First-principles data

Q: What does r²SCAN, harmonic, at constant volume give for GdNi3Al9 [R32, no. 155]?
A: The harmonic heat capacity at 298 K by r2SCAN is 285 J/(mol K).

Task: estimate the PBEsol+DMFT result for Ti2Ru3Ni2Al3 (110) [P4mm, no. 99] (4.3 Å film).
Answer: electronic heat capacity coefficient γ 21.14 mJ/(mol K²)

Q: What does PBEsol+DMFT give for HfTiMoCo [P4mm, no. 99]?
A: The electronic heat capacity coefficient γ is 12.824 mJ/(mol K²).

Task: estimate the r2SCAN result for Mn2RhSi [F-43m].
Answer: energy above hull 111 meV/atom, cohesive energy 4.59 eV/atom, states at Fermi level 0.75 per eV per atom, unenhanced Sommerfeld coefficient 7.08 mJ/(mol K²) and density 7.60 g/cm³

Q: What does PBEsol+DMFT give for Ru7Cu [Fm-3m, no. 225]?
A: The electronic heat capacity coefficient γ is 37.568 mJ/(mol K²).

Q: What does r2SCAN give for VRh2Cu [P4/mmm]?
A: The energy above hull is 36 meV/atom, the cohesive energy is 5.16 eV/atom, the states at Fermi level is 0.59 per eV per atom, the unenhanced Sommerfeld coefficient is 5.56 mJ/(mol K²) and the density is 10.17 g/cm³.

Task: estimate the r²SCAN+rVV10 result for Nb3Te4 [P63/m].
Answer: vibrational entropy (50 K) 29.4 J/(mol K), vibrational entropy (100 K) 91.7 J/(mol K), vibrational entropy (200 K) 189.7 J/(mol K), vibrational entropy (298 K) 254.8 J/(mol K), vibrational entropy (600 K) 373.8 J/(mol K) and vibrational entropy (1000 K) 462.7 J/(mol K)

Q: What does r2SCAN give for tetragonal perovskite SnTiO3?
A: The mean linear thermal expansion coefficient at 300 K is 10.41 10⁻⁶/K, the mean Grüneisen parameter at 300 K is 0.729, the heat capacity at constant pressure at 300 K is 100.80 J/(mol K) and the entropy at 298.15 K is 119.95 J/(mol K).

Q: What does PBEsol+DMFT give for PdIrTe3 (010) [Cmc21, no. 36] (10.4 Å film)?
A: The electronic heat capacity coefficient γ is 11.350 mJ/(mol K²).

Task: estimate the PBEsol+DMFT result for Ta6Nb [C2/m, no. 12].
Answer: electronic heat capacity coefficient γ 22.806 mJ/(mol K²)

Q: What does r2SCAN give for Ra2YReO6 [Fm-3m, no. 225]?
A: The energy above hull is 0.0 meV/atom, the cohesive energy is 6.02 eV/atom, the states at Fermi level is 0.43 per eV per atom, the unenhanced Sommerfeld coefficient is 10.2 mJ/(mol K²), the density is 9.00 g/cm³ and the formation energy with spin-orbit coupling is -2.849 eV/atom.

Q: What does r2SCAN give for NaErGeO4 [Pnma, no. 62]?
A: The vibrational entropy (50 K) is 9.8 J/(mol K), the vibrational entropy (100 K) is 38.5 J/(mol K), the vibrational entropy (200 K) is 98.0 J/(mol K), the vibrational entropy (298 K) is 147.0 J/(mol K), the vibrational entropy (600 K) is 252.0 J/(mol K) and the vibrational entropy (1000 K) is 336.7 J/(mol K).

Task: estimate the PET-MAD, harmonic, at constant volume, on a structure that the potential relaxed and DFT didn't result for RhAu3Sb2 [P21/c, no. 14].
Answer: harmonic heat capacity at 298 K by a learned potential 145.2 J/(mol K)

Q: What does r2SCAN give for ScIrGa4Al [P4/mmm, no. 123]?
A: The energy above hull is 64 meV/atom, the cohesive energy is 4.28 eV/atom, the states at Fermi level is 0.29 per eV per atom, the unenhanced Sommerfeld coefficient is 4.76 mJ/(mol K²), the density is 7.59 g/cm³ and the formation energy with spin-orbit coupling is -0.542 eV/atom.

Q: What does r2SCAN give for HgZn3S4 [P-43m, no. 215]?
A: The isochoric heat capacity (50 K) is 57.6 J/(mol K), the isochoric heat capacity (100 K) is 110.4 J/(mol K), the isochoric heat capacity (200 K) is 164.8 J/(mol K), the isochoric heat capacity (298 K) is 182.4 J/(mol K), the isochoric heat capacity (600 K) is 195.2 J/(mol K) and the isochoric heat capacity (1000 K) is 197.6 J/(mol K).

Q: What does r2SCAN give for Ba6Ga2O [P21/c, no. 14]?
A: The energy above hull is 17 meV/atom, the cohesive energy is 3.13 eV/atom, the states at Fermi level is 0.75 per eV per atom, the unenhanced Sommerfeld coefficient is 15.93 mJ/(mol K²) and the density is 4.68 g/cm³.

Q: What does r2SCAN give for FeRh2Pd [R-3m, no. 166]?
A: The energy above hull is 111 meV/atom, the cohesive energy is 4.94 eV/atom, the states at Fermi level is 1.30 per eV per atom, the unenhanced Sommerfeld coefficient is 12.24 mJ/(mol K²) and the density is 11.02 g/cm³.

Task: estimate the PBEsol+DMFT result for WRh (110) [P4/mmm, no. 123] (9.7 Å film).
Answer: electronic heat capacity coefficient γ 4.842 mJ/(mol K²)

Task: estimate the r2SCAN result for BiSc6Se2S3 [C2/m].
Answer: energy above hull 77 meV/atom, cohesive energy 5.13 eV/atom, states at Fermi level 0.42 per eV per atom, unenhanced Sommerfeld coefficient 11.9 mJ/(mol K²), density 5.07 g/cm³ and formation energy with spin-orbit coupling -1.761 eV/atom

Q: What does PBEsol+DMFT give for Y2PdGe [Amm2]?
A: The electronic heat capacity coefficient γ is 4.400 mJ/(mol K²).

Q: What does PBEsol give for strontium diazenide (SrN2) [I4/mmm, no. 139]?
A: The lowest optical phonon at the zone centre (negative if imaginary) is 245.3 cm⁻¹, the mean linear thermal expansion coefficient at 300 K is 17.14 10⁻⁶/K, the thermal expansion coefficient across the c axis at 300 K is 21.23 10⁻⁶/K, the thermal expansion coefficient along the c axis at 300 K is 8.937 10⁻⁶/K, the mean Grüneisen parameter at 300 K is 1.702 and the heat capacity at constant pressure at 300 K is 62.49 J/(mol K).

Q: What does PBEsol give for SrSnSSe [Pmm2, no. 25]?
A: The lowest optical phonon at the zone centre (negative if imaginary) is 37.06 cm⁻¹, the mean linear thermal expansion coefficient at 300 K is 11.70 10⁻⁶/K, the mean Grüneisen parameter at 300 K is 1.033, the heat capacity at constant pressure at 300 K is 97.52 J/(mol K) and the entropy at 298.15 K is 164.68 J/(mol K).

Measurements on Cu3Al (phase not stated) find a heat capacity of 96.4 J/(mol K) (298 K).
Q: What does PET-OMAD-S (machine-learned potential) give for L12 Cu3Al [Pm-3m]?
A: The lowest optical phonon at the zone centre (negative if imaginary) is 160.0 cm⁻¹, the mean linear thermal expansion coefficient at 300 K is 21.78 10⁻⁶/K, the mean Grüneisen parameter at 300 K is 2.759, the heat capacity at constant pressure at 300 K is 98.12 J/(mol K) and the entropy at 298.15 K is 124.64 J/(mol K).

Q: What does r2SCAN give for Cu3PSe2S2 [Pmn21, no. 31]?
A: The vibrational entropy (50 K) is 31.2 J/(mol K), the vibrational entropy (100 K) is 91.2 J/(mol K), the vibrational entropy (200 K) is 189.6 J/(mol K), the vibrational entropy (298 K) is 259.2 J/(mol K), the vibrational entropy (600 K) is 392.0 J/(mol K) and the vibrational entropy (1000 K) is 492.0 J/(mol K).